First-principles data

With r²SCAN, we obtain for Ba2S3 (I41md) a formation enthalpy of -1.93 eV per atom.
With HSE06, we obtain for Al incorporated on the Hf site in a-Hf18.18Si18.18O45.45N18.18 (remark: this method missed its lab check in oxides; a learned potential made the glass; only 3 of 6 sites gave a value) a 1σ site-to-site variation in the vertical trap level above E_V, charge state change 0 to -1 of 0.26 eV.
With r2SCAN+rVV10 with HSE06 band edges, we obtain for rhombohedral CaCN2(01-12)/zircon-type HfSiO4(101) a hole barrier from CaCN2 into HfSiO4 of 1.70 eV and an electron barrier from HfSiO4 into CaCN2 of -0.737 eV.
Calculations on Sr2Mo4Si3GeC2 (I4mm) with PBEsol yield an electronic density of states near the Fermi level (within about 0.4 eV) of 0.470 states/eV per atom, a polycrystalline shear modulus in the Voigt-Reuss-Hill approximation of 99.08 GPa, an E_VRH of 244.1 GPa, a highest zone-center phonon frequency of the computed cell of 721.0 1/cm, a SrMo2Si2C–SrMo2Ge2C mixing energy (P4/mmm endmembers as reference) of -1.100 meV atom⁻¹ and a VRH Poisson's ratio of 0.232.
Calculations on CsZn4(BO3)(PO4)2 (P21/m) with r²SCAN yield a frequency of the highest polar LO mode of 1326 1/cm.
Calculations on SrLa3Pd8 (P3m1) with r²SCAN yield a per-atom electron population of the occupied La(5d) states of 2.1, a lanthanum 5d band centre (filled states only, Fermi level at zero) of -2.68 eV, a per-atom electron population of the occupied La(4f) states of 0.2, a lanthanum 4f band centre (filled states only, Fermi level at zero) of -2.38 eV, a per-atom electron population of the occupied Pd(4d) states of 9.3 and a palladium 4d band centre (filled states only, Fermi level at zero) of -2.99 eV.
Calculations on LaTa2Ru2 (I4/mmm) with r²SCAN yield a per-atom electron population of the occupied Ru(4d) states of 7.3 and a ruthenium 4d band centre (filled states only, Fermi level at zero) of -2.69 eV.
Calculations on 1T-HfSe2 (P-3m1) (-0.8% uniaxial strain along [1-100]) with PET-MAD-S 1.6+D3(BJ) (machine-learned potential) yield a volume per atom of 25.0 Å3/atom.
With PBEsol, we obtain for MgHfZnGa (Pmmm) ((010) biaxial strain, ε = +1.5%) a volume per atom of 17.4 Å3/atom.
With r2SCAN+rVV10, we obtain for Na3Ce2TiSe6 (C2/m) a J_s of 0.11 T.
With GW (G0W0 from r2SCAN), we obtain for hübnerite (manganese tungstate) a calculated smallest direct gap of 3.26 eV, a calculated fundamental gap including spin–orbit effects of 3.13 eV, a QP renormalization factor Z_VBM of 0.70 and a quasiparticle residue at the bottom of the conduction band of 0.75.
Calculations on Sc4CoPdCu2 (R-3m) with r²SCAN yield a Bader partial charge averaged over Sc sites of 1.50 e, a Bader partial charge averaged over Co sites of -1.56 e, a Bader partial charge averaged over Pd sites of -1.81 e and a Bader partial charge averaged over Cu sites of -1.31 e.